Within r2SCAN meta-GGA, tetragonal In2Ni4Sr (I4/mcm, no. 140) is found to have a bulk modulus K of 86 GPa.
tetragonal Mo3Nb5 (P4/mmm, no. 123) (at a pressure of 6 GPa) was studied in PET-OMat-S (machine-learned potential), where its mean atomic volume equals 17 Å³/atom.
tetragonal BeCN2 (I-42d, no. 122) ((001)-plane biaxial strain: +1.5%, cell clamped out of plane) was studied in DFT (PBEsol), where its electron effective mass m* equals 0.92 m₀.
Within r2SCAN+rVV10, monoclinic BaP3 (C2/m, no. 12) is found to have a first-order pressure coefficient of the electronic gap of -34.1 meV/GPa, a calculated slope of E_g versus the natural logarithm of volume of 1.63 eV, a calculated volume deformation potential of the minimum direct band gap of 2.27 eV and an incompressibility K of 47.7 GPa.
Within r2SCAN meta-GGA, TaW3 (Immm) (remark: metallic, and in good metals electrons carry most of the heat) is found to have a carrier thermal conductivity at 300 K according to the Wiedemann–Franz law of 170 W/(m K), a ratio of bulk to shear moduli (K/G) of 2.22, a longitudinal speed of sound of 5.00 km s⁻¹, a transverse elastic wave velocity v_t of 2.65 km s⁻¹, a mean sound speed of 2.96 km s⁻¹, a Debye temp. of 348 K and a minimal lattice thermal conductivity (k_min) of 0.89 W/(m K).
tetragonal AlPTa4 (P4/mcc, no. 124) was studied in r2SCAN meta-GGA, where its reflectivity (450 nm) equals 53 %, its reflectivity (550 nm) equals 55 %, its reflectivity (633 nm) equals 55 % and its reflectivity (650 nm) equals 54 %.
Within HSE06 with spin–orbit coupling, holes in Ba3Hf2O5S2 (I4/mmm) is found to have a S (900 K, doping 1e+18 cm⁻³) of 787 uV/K, a S (900 K, doping 1e+19 cm⁻³) of 588 uV/K, a S (900 K, doping 1e+20 cm⁻³) of 390 uV/K and a S (900 K, doping 1e+21 cm⁻³) of 190 uV/K.
Within HSE06 hybrid DFT, tetragonal Br2HK (I4/mcm, no. 140) is found to have a calculated smallest valence-to-conduction band gap at the same k-point of 5.563 eV and a harmonic mean of the directional hole effective masses of 1.093 m₀.
hexagonal Co3Rh5 (P-6m2, no. 187) (double counting: fixed, bands: r2scan, kelvin: 600) was studied in r2SCAN+DMFT at 600 K with a fixed double counting, where its relative DMFT spectral weight of the magnetic ions at the poorer gap edge (taken as 0 for no gap or a gap set by a wide band) equals 0.00 %.
Within r2SCAN meta-GGA, a neutral F monovacancy in orthorhombic Ba3CF7O3Sc (Cmcm, no. 63) (F-rich chemical potential, lattice site 4c, frac. coords. [0, 0.89, 0.25]) is found to have a ΔE_f without atomic relaxation of 6.60 eV and a ΔM_tot of 1 Bohr magnetons.
tetragonal Pd5SbY (P4/mmm, no. 123) was studied in r2SCAN meta-GGA, where its heat of formation equals -0.7 eV atom⁻¹.
orthorhombic CsS4Ta2 (Pnnm, no. 58) was studied in r2SCAN+rVV10, where its shortest Ta–S bond length equals 2.45 Å and its shortest Cs–S bond length equals 3.39 Å.
Within r2SCAN meta-GGA, tetragonal Al3PdSr (I4mm, no. 107) (applied [001]–[110] shear of +3.38%) is found to have a lowest optical phonon frequency at Γ (imaginary shown as negative) of 104.8 cm⁻¹.
Within DFT (PBEsol), orthorhombic Ag2Al6CoNi (Amm2, no. 38) is found to have a mean density of states in a window of roughly ±0.2 eV centred on E_F of 0.251 states/eV per atom.
Within HSE06 hybrid DFT, tetragonal Ba3O7Sc2 (I4/mmm, no. 139) is found to have a calculated E_g (one spin channel) of 5.85 eV.
Gd8Lu7CrO24 (P-1) was studied in r2SCAN meta-GGA, where its mean atomic volume equals 13 Å³/atom.
Within HSE06 hybrid DFT, monoclinic AlLa2MnS6 (P2_1/c, no. 14) is found to have a calculated E_g of 1.1 eV.
Within r2SCAN meta-GGA, orthorhombic BaF (Fddd, no. 70) is found to have a mean Bader atomic volume of barium of 48.7 Å³ and a mean Bader atomic volume of fluorine of 17.4 Å³.
Within r2SCAN with spin–orbit coupling, cubic Ba4Bi3NaO12 (Im-3m, no. 229) (remark: The undoped crystal's own electrons and holes change the coefficient by 10 μV/K or more up to 10¹⁸ per cm³ at 900 K, and the second set's often at heavier doping and lower temperature too. Those values hang on the gap, and on giving electrons and holes the same relaxation time. r2SCAN usually makes a gap too narrow. HSE06 gives these bands a gap of 2.13 eV) is found to have an intrinsic σ/τ at 900 K of 0.013 ×10¹⁸ per Ω m s.
Within r2SCAN, with independent particles, tetragonal Al5CuRe8 (P4/mmm, no. 123) is found to have a 365 nm k value of the film of 3.49 and a film n at 365 nm of 4.21.
Within r2SCAN meta-GGA, hexagonal Al3B8Sc (P6/mmm, no. 191) is found to have a calculated E_g of 0.0 eV.
Within PBE+D3, monoclinic F6K3Y is found to have a mean atomic volume of 19 Å³/atom.
EuBN2 (R-3c) was studied in r2SCAN meta-GGA, where its electric field gradient V_zz at B equals 2.65 ×10²¹ V/m², its B-site field-gradient asymmetry parameter equals 0.13, its size of the B NMR quadrupolar coupling C_Q equals 2.60 MHz and its highest pure quadrupole resonance frequency of boron equals 1.30 MHz.
Within r2SCAN meta-GGA, orthorhombic ordered NbNiGe0.5Si0.5 (Pmc2_1, no. 26) is found to have a number of 4d electrons per niobium atom in filled states of 4.4, an E_F-referenced center of mass of the occupied Nb 4d partial DOS of -2.68 eV, a number of 3d electrons per nickel atom in filled states of 8.8, an E_F-referenced center of mass of the occupied Ni 3d partial DOS of -2.46 eV, a number of 4s electrons per germanium atom in filled states of 1.3 and an E_F-referenced center of mass of the occupied Ge 4s partial DOS of -9.93 eV.